Calculated properties

ScTeS (No. 12) by r²SCAN → unit cell volume (12 atoms) 329.6 Å³
PtDyAs (No. 194) by r²SCAN → unit cell volume 240.0 Å³, number of atoms in the cell 12
FeRh4Ni (Pm) by r²SCAN → unit cell volume (Z = 1) 79.16 Å³
gamma-Ca2SiO4 (No. 62) by rigid-ion Morse (force field) → unit cell volume 387.9 Å³, number of atoms in the cell 28
Ti3WGe8 (Amm2) by PBEsol → unit cell volume (Z = 2) 381.5 Å³
hcp Nb (No. 194) by PBEsol → unit cell volume 35.94 Å³, number of atoms in the cell 2, volume per atom 17.97 Å³
Lu2Pr2BaO7 (No. 4) by r²SCAN → unit cell volume (Z = 2) 380.6 Å³
rock-salt SnTe by r²SCAN → unit cell volume (Z = 4) 259.2 Å³, volume per atom 32.40 Å³
MnLaGe (No. 129) by PET-OMat-S (machine-learned potential) → unit cell volume (Z = 2) 131.8 Å³, volume per atom 21.97 Å³
TiSe2 (No. 166) by r²SCAN+rVV10 → unit cell volume (hexagonal axes, Z = 3) 204.5 Å³
ScAlSi (I4/mmm) by SG4 → unit cell volume (12 atoms) 203.1 Å³
SnGa4Pt3Sr2 (No. 115) by r²SCAN → unit cell volume 206.8 Å³, number of formula units Z 1
Nb2TaMo (C2/m) by rVV10 → unit cell volume 144.0 Å³, number of atoms in the cell 8
InAl5As3Sb3 (P3m1) by vdW-DF-cx → unit cell volume 325.9 Å³, number of formula units Z 1
MoZrB2 (No. 38) by r²SCAN → unit cell volume 93.76 Å³, number of atoms in the cell 8
Tl2Ga2AlSb5 (R3m) by PET-OMAD-S (machine-learned potential) → unit cell volume (hexagonal axes, Z = 3) 953.1 Å³
AuRh2Lu2YMg3 (No. 38) by r²SCAN → unit cell volume 369.8 Å³, number of formula units Z 2
ZrKF5 (No. 71) by LDA → unit cell volume (Z = 2) 259.9 Å³
Ti2CrIr2NiGa2 (P-4m2) by PET-OMat-S (machine-learned potential) → unit cell volume (Z = 1) 111.3 Å³, volume per atom 13.92 Å³
MgSn3O4 (I4mm) by r²SCAN+D3(BJ) → unit cell volume 269.1 Å³, number of atoms in the cell 16, volume per atom 16.82 Å³
antifluorite SnMg2 (No. 225) by r²SCAN → unit cell volume (12 atoms) 308.9 Å³
Pb4Si7C (No. 156) by r²SCAN+SOC → unit cell volume 293.9 Å³, number of formula units Z 1
Mg3ZnSe4 (Pm-3m) by PBEsol+D3(BJ) → unit cell volume (8 atoms) 151.6 Å³
BiHgBaK (No. 216) by HSE06 → unit cell volume (16 atoms) 602.9 Å³
LiTa(BO3)2 (R-3) by r²SCAN → unit cell volume (hexagonal axes, Z = 3) 295.5 Å³, volume per atom 9.850 Å³
Al2NiSe4 (No. 12) by PBEsol (remark: not the ground state; doubtful) → unit cell volume 259.5 Å³, number of atoms in the cell 14
AlGaInSbAs2 (No. 6) by PBEsol → unit cell volume (Z = 2) 318.6 Å³
Ga2Al4O9 (C2/m) by r²SCAN → unit cell volume 580.8 Å³, number of formula units Z 4
Pt2RhAl3 (P4/mmm) by PET-OMAD-S (machine-learned potential) → unit cell volume 83.36 Å³, number of formula units Z 1
CuRu4 (C2/m) by PBEsol → unit cell volume 131.0 Å³, number of atoms in the cell 10
Pt3PdSi4 (No. 9) by PET-OMat-S (machine-learned potential) → unit cell volume (Z = 4) 488.4 Å³
AgPt5 (No. 65) by PBEsol → unit cell volume (Z = 2) 182.5 Å³